DFT results

crystal, symmetry, system, functional, lowest Ca–Sn antisite pair formation energy [eV]
BaCaSn, "Pnma, #62", elements: Ca and Sn, r²SCAN, 4.21